compound & symmetry & system & functional & result \\
\hline
manganese(IV) carbonate (Mn(CO3)2) & P21/c, No. 14 & evaluated at temperature T = 300 K & r2SCAN+U & lattice thermal conductivity (a) 14 W/(m K); lattice thermal conductivity (b) 4.4 W/(m K); lattice thermal conductivity (c) 10 W/(m K) \\
bismuth ruthenium oxide Bi4Ru2O11 & P-1, No. 2 & evaluated at temperature T = 300 K & r²SCAN & lattice thermal conductivity (a) 1.9 W/(m K); lattice thermal conductivity (b) 2.2 W/(m K); lattice thermal conductivity (c) 1.5 W/(m K) \\
MnP2O7 & P-1, No. 2 & evaluated at temperature T = 600 K & r2SCAN+U & lattice thermal conductivity 4.0 W/(m K); isotopically pure lattice thermal conductivity 4.0 W/(m K); lattice thermal conductivity in 100 nm grains 3.4 W/(m K); lattice thermal diffusivity 1.3 mm²/s; isochoric heat capacity 2.97 MJ/(m³ K); heat capacity weighted anharmonic linewidth percent of frequency 2.6 \\
GaPSe3S & P1, No. 1 & evaluated at temperature T = 300 K & r2SCAN+rVV10 & lattice thermal conductivity 4.4 W/(m K); isotopically pure lattice thermal conductivity 4.5 W/(m K); lattice thermal conductivity in 100 nm grains 2.7 W/(m K); lattice thermal diffusivity 3.0 mm²/s; isochoric heat capacity 1.50 MJ/(m³ K); heat capacity weighted anharmonic linewidth percent of frequency 0.98 \\